We ran revTPSS on zinc-blende SiGe (space group F-43m) and found that its unit cell volume is 172.3 Å³ and its number of formula units Z is 4.